Computed values

## ordered Ga<sub>0.5</sub>Al<sub>0.5</sub>P (#115), Al<sub>i</sub>
r2SCAN with HSE06 band edges results
remark: further charges may be stable
(1+/0) donor level above the valence band: 2.22 eV
(1+/0) donor level below the conduction band: 0.06 eV